Simulation summary

Compound, Functional, Work of separation [J/m²], Shortest distance across [Å], Interface dipole [eV]
InGaO3(0001) (P6_3/mmc)/BiO2(100) (C2/c) interface, r²SCAN+rVV10, 1.13, 1.84, 1.20